Simulation summary

At the r2SCAN+D4 level, rock salt silver chloride (Fm-3m) shows a cell volume V (8 atoms) of 167.7 Å³. At the r²SCAN level, the Nb-In compound Nb3In (Cmmm) shows a cell volume V (8 atoms) of 151.0 Å³. According to GGA-PBEsol, germanium dioxide (Ama2) has a cell volume V (Z = 8) of 392.7 Å³. At the r2SCAN+rVV10 level, C10H9NO3S (P-1) shows a cell volume V of 480.0 Å³ and a number of formula units Z of 2. According to r2SCAN+rVV10, the Li-La-Rh compound LiLa2Rh2 (P4/mbm) has a cell volume V (Z = 2) of 226.3 Å³. At the HSE level, Na2YBiSe4 (sodium yttrium bismuth selenide) (P2/m) shows a cell volume V of 210.7 Å³ and a number of formula units Z of 1. At the GGA-PBEsol level, Pb2SiGeSn2 (P3m1) shows a cell volume V (6 atoms) of 191.8 Å³ and a volume per atom of 31.96 Å³. According to r²SCAN, Li59AuNb12O60 (P2/m) has a cell volume V (Z = 1) of 1290 Å³. At the optB88-vdW level, HfSTe (P3m1) shows a cell volume V of 79.69 Å³ and a number of formula units Z of 1. According to PET-MAD-S 1.6+D3(BJ) (machine-learned potential), bismuth selenochloride (P2_1/m) has a cell volume V of 178.7 Å³, a number of atoms in the cell of 6 and a volume per atom of 29.78 Å³. At the EAM (force field) level, the Ta-Au compound Ta3Au (Cmmm) (remark: doubtful: it relaxed to a cell whose proportions differ from the given one's by over 8%) shows a cell volume V (8 atoms) of 145.9 Å³. At the GGA-PBEsol level, KLi2LaI6 (potassium lithium lanthanum iodide) (R3) shows a cell volume V (hexagonal axes, Z = 3) of 1116 Å³. At the GGA-PBE level, Mg3(BO3)F3 (P63/m) shows a cell volume V of 215.6 Å³ and a number of formula units Z of 2. According to LAK, B2 LaIn has a cell volume V (Z = 1) of 66.58 Å³. At the SevenNet-0 (machine-learned potential) level, the Pd-Co-Ag-In compound PdCo6AgIn4 (Pmm2) shows a cell volume V (Z = 1) of 203.7 Å³ and a volume per atom of 16.98 Å³. According to GGA-PBEsol, Sc5InN6 (scandium indium nitride) (C2/m) has a cell volume V of 273.2 Å³ and a number of atoms in the cell of 24. According to HSE, La3Au3Bi2SbH3 (R3) has a cell volume V (hexagonal axes, 36 atoms) of 777.9 Å³. According to AM05, calcium cyanamide (R-3m) has a cell volume V (hexagonal axes) of 174.3 Å³ and a number of atoms in the cell of 12. According to HSE06+D3(BJ), TaPt2SSe5 (P3m1) has a cell volume V (9 atoms) of 176.9 Å³. According to rVV10, Au2Ga2S3Se (R3m) has a cell volume V (hexagonal axes) of 595.0 Å³ and a number of formula units Z of 3. At the r²SCAN level, Ti4O7 (C2/m) shows a cell volume V of 240.0 Å³ and a number of atoms in the cell of 22. According to optB86b-vdW, ZnSiN2 (P-6m2) has a cell volume V (Z = 1) of 46.76 Å³. At the GGA-PBE level, NbFe6Ge6 (P6/mmm) shows a cell volume V of 177.2 Å³ and a number of atoms in the cell of 13. According to GGA-PBEsol, cuprous oxide (Cmcm) has a cell volume V of 153.4 Å³ and a number of atoms in the cell of 12. At the HSE level, CuHgInTe3 (copper mercury indium telluride) (P222_1) shows a cell volume V (Z = 4) of 771.4 Å³. According to r²SCAN, LiBa2NpO6 (I4/m) has a cell volume V (Z = 2) of 294.2 Å³. According to HSE12s, the Nb-Cu-Sn compound Nb2CuSn (P4/mmm) has a cell volume V of 68.46 Å³, a number of atoms in the cell of 4 and a volume per atom of 17.11 Å³. At the GGA-PBEsol level, Cd2AlBiO6 (R3) shows a cell volume V (hexagonal axes) of 354.1 Å³ and a number of formula units Z of 3. According to GGA-PBEsol, MgCdZn2S4 (magnesium cadmium zinc sulfide) (P3m1) has a cell volume V of 170.7 Å³ and a number of formula units Z of 1. At the r²SCAN level, Sr5ZrTi4O15 (strontium zirconium titanium oxide) (R-3m) shows a cell volume V (hexagonal axes) of 927.7 Å³ and a number of atoms in the cell of 75. According to PET-OMAD-S+D3(BJ) (machine-learned potential), CdI2-type SiS2 (P-3m1) has a cell volume V (Z = 1) of 50.29 Å³. According to PET-MAD-S 1.6+D3(BJ) (machine-learned potential), α-beryllium bromide has a cell volume V (Z = 4) of 318.5 Å³.